Simulation summary

Cs2Ag2HfSe3S (space group P1) by HSE06 → S–neighbour distance averaged over the 3 closest atoms 2.538 Å